First-principles data

Formula & Space group & Method & Result \\
\hline
orthorhombic Cs₂Ba₃(P₂O₇)₂ & P2₁2₁2₁ & LAK & volume of the unit cell 1642 Å³; number of atoms in the cell 92 \\
tetragonal Cs₃MoF₈ & I4̄2m & r²SCAN+U+rVV10 & volume of the unit cell 445.2 Å³; number of atoms in the cell 24; volume per atom 18.55 Å³ \\
AgIn & P4/mmm & GGA-PBE & volume of the unit cell 42.89 Å³; number of formula units Z 1 \\
Sn3SiO8 & C2/m & PET-OMAD-S (machine-learned potential) & volume of the unit cell 263.2 Å³; number of formula units Z 2 \\